formula & space group & system & functional & remark & result \\
\hline
MoFeSi & Pnma & - & r2SCAN & - & bulk modulus 207 GPa \\
wurtzite zinc oxide & - & magnesium atom occupying a zinc lattice site adjacent to a nitrogen atom occupying an oxygen lattice site ($\mathrm{Mg_{Zn}}$–$\mathrm{N_{O}}$) & HSE06 & the host may rearrange around Mg_Zn–N_O(+3) & net spin moment (charge +3) 2 μB \\
Sc$_{5}$Ru$_{6}$Sb & Immm & 99Ru Mössbauer spectroscopy & r2SCAN & - & mean isomer shift against Ru metal -0.30 mm/s \\
Ba$_{8}$IrAg$_{2}$Au & P2/m & 193Ir Mössbauer spectroscopy & r2SCAN & - & isomer shift against Ir metal (Ir) 3.11 mm/s \\
BaSrCo2O6 & P-6m2 & - & r2SCAN+U & - & mean Bader basin volume (Ba) 21.6 Å³; mean Bader basin volume (Sr) 17.2 Å³; mean Bader basin volume (Co) 6.5 Å³; mean Bader basin volume (O) 12.4 Å³ \\
Ba$_{2}$Ca$_{8}$ZnCd & I4/mmm & - & optB88-vdW & - & transverse speed of sound in a polycrystal 1.863 km/s; elastic Debye temperature 181.7 K \\
caoxite (CaC$_{2}$O$_{4}$·3H$_{2}$O) & - & - & r2SCAN+rVV10 & - & nearest neighbours (H–O) 0.97 Å; nearest neighbours (C–O) 1.25 Å; nearest neighbours (Ca–O) 2.38 Å \\
SrCa$_{3}$Ti$_{4}$O$_{12}$ & Pm & hole transport & HSE06+SOC & - & Seebeck coefficient at 300 K (doping 1e+18 per cm³) 725 μV/K; Seebeck coefficient at 300 K (doping 1e+19 per cm³) 527 μV/K; Seebeck coefficient at 300 K (doping 1e+20 per cm³) 332 μV/K; Seebeck coefficient at 300 K (doping 1e+21 per cm³) 159 μV/K \\